First-principles data

r2SCAN+rVV10 predicts that orthorhombic K₂Cu₂Te₅ (Cmcm) has an interband part of Im ε(ω) at a photon energy of 3 eV of 5.4 and an interband part of Im ε(ω) at a photon energy of 5 eV of 8.6. DFT (r2SCAN) gives Zr4Zn2S (C2/m) an interband part of Im ε(ω) at a photon energy of 3 eV of 11 and an interband part of Im ε(ω) at a photon energy of 5 eV of 7.0.